Computed values

We ran DFT (r2SCAN) on Zr4AuIn (P2/m) and found that its conventional cell volume (6 atoms) is 129.5 Å³.
We ran DFT (LDA) on PbSr3S (Pm-3m, No. 221) and found that its conventional cell volume is 169.9 Å³ and its number of atoms in the cell is 5.